{"compound": "monoclinic B17C5", "space_group": "C2, #5", "method": "r2SCAN", "unit-cell volume [Å³]": 623.9, "number of formula units Z": 4}
{"compound": "tetragonal Ga5P2As2Sb", "space_group": "I-4m2, #119", "method": "PBEsol", "cell volume V (20 atoms) [Å³]": 453.5}
{"compound": "LaTeI", "space_group": "Pmmn", "method": "rev-vdW-DF2", "unit cell volume [Å³]": 255.8, "number of formula units Z": 2, "volume per atom [Å³]": 42.63}
{"compound": "orthorhombic VIrO5", "space_group": "Pnma, #62", "method": "r2SCAN+U", "cell volume [Å³]": 375.5, "number of formula units Z": 4, "volume per atom [Å³]": 13.41}
{"compound": "orthorhombic Pd3TaTi2Ge3", "space_group": "Amm2, #38", "method": "SevenNet-0 (machine-learned potential)", "volume of the unit cell (18 atoms) [Å³]": 287.9}
{"compound": "rhombohedral SnSi7", "space_group": "R3, #146", "method": "PET-OMat-S (machine-learned potential)", "volume of the unit cell (hexagonal axes) [Å³]": 476.5, "number of formula units Z": 3}
{"compound": "tetragonal Os4PrB4", "space_group": "P42/n, #86", "method": "r2SCAN", "cell volume V (18 atoms) [Å³]": 231.1}
{"compound": "tetragonal NiPdGe", "space_group": "P4/nmm, #129", "method": "r2SCAN", "conventional cell volume (6 atoms) [Å³]": 80.97, "volume per atom [Å³]": 13.49}
{"compound": "orthorhombic K3FrCl4", "space_group": "Cmmm, #65", "method": "r2SCAN", "volume of the unit cell [Å³]": 559.3, "number of formula units Z": 2}
{"compound": "orthorhombic TiCaO3", "space_group": "Amm2, #38", "method": "CHGNet 0.3.0 (machine-learned potential)", "unit-cell volume [Å³]": 121.5, "number of formula units Z": 2}
{"compound": "rhombohedral Y2Te3", "space_group": "R-3m, #166", "method": "r2SCAN+D4", "volume of the unit cell (hexagonal axes, Z = 3) [Å³]": 525.3}
{"compound": "Ti2C", "space_group": "P-3m1", "method": "PBEsol", "unit cell volume (Z = 1) [Å³]": 38.83}